Computed values

r2SCAN+rVV10 run on orthorhombic germanium selenide (001) on top of monoclinic bismuth vanadate (010) finished: work of separation = 0.35 J/m², shortest distance across = 2.03 Å, interface dipole = -0.58 eV
r2SCAN+rVV10 run on hexagonal Ti2AlC (0001) on top of cubic niobium-germanium (100) finished: work of separation = 4.24 J/m², shortest distance across = 2.76 Å, contact potential = 0.780 eV
r2SCAN+rVV10 run on Pm-3m TmIn3(100) on Pna21 ZnSiN2(010) (remark: this method failed a lab check: work of separation) finished: work of separation = 1.80 J/m²
r2SCAN+rVV10 run on P-1 HfZrO4(001) [baddeleyite (001)] on P2/c NiWO4(120) finished: work of separation = 1.58 J/m², shortest distance across = 1.88 Å, interface dipole = 0.17 eV
r2SCAN+rVV10 run on P42/mnm SnO2(110) on I4/mmm Na2HgO2(001), fit 2 finished: work of separation = 0.678 J/m², shortest distance across = 2.40 Å, interface dipole = 2.44 eV
r2SCAN+rVV10 run on hexagonal hafnium (10-10) on top of trigonal dititanium oxide (0001), coincidence cell 4 finished: work of separation = 3.82 J/m², shortest distance across = 2.64 Å, contact potential = -0.915 eV
r2SCAN+rVV10 run on rhombohedral PdCoO2 (01-15) on top of α-GaGeTe (0001) (remark: this method failed a lab check: work of separation) finished: work of separation = 1.13 J/m²
r2SCAN+rVV10 run on hexagonal molybdenum disulfide (0001) on top of monoclinic Bi2Se3O10 (110) finished: work of separation = 0.20 J/m², shortest distance across = 2.96 Å, interface dipole = -0.04 eV
r2SCAN+rVV10 run on I4/mmm TiGa3(001) on Fm-3m Cu(100), fit 3 finished: work of separation = 3.03 J/m², shortest distance across = 2.36 Å, contact potential = -0.262 eV
r2SCAN+rVV10 run on hexagonal SrAg5 (10-10) on top of hexagonal thulium (10-10) finished: work of separation = 2.55 J/m², shortest distance across = 2.76 Å, contact potential = 0.683 eV
r2SCAN+rVV10 run on scheelite-type calcium tungstate (112) on top of hexagonal cadmium sulfide (11-20) finished: work of separation = 0.661 J/m², shortest distance across = 2.28 Å, interface dipole = 0.0206 eV
r2SCAN+rVV10 run on Im-3m Na(100) on Pa-3 PdAs2(100) finished: work of separation = 1.49 J/m², shortest distance across = 2.83 Å, contact potential = -2.48 eV
r2SCAN+rVV10 run on P-6m2 TaN(10-11) on Pnma PbCl2(001) (remark: this method failed a lab check: work of separation) finished: work of separation = 1.82 J/m²
r2SCAN+rVV10 run on P-3m1 Mg3Sb2(0001) on C2/c VS4(11-1) finished: work of separation = 0.40 J/m², shortest distance across = 2.68 Å, interface dipole = 0.17 eV
r2SCAN+rVV10 run on P63mc MoN(11-20) on Fddd Ag2SO4(001) (remark: this method failed a lab check: work of separation) finished: work of separation = 1.97 J/m²
r2SCAN+rVV10 run on C49 zirconium disilicide (010) on top of cubic tetrairon nitride (100) finished: work of separation = 5.56 J/m², shortest distance across = 2.36 Å, contact potential = 1.25 eV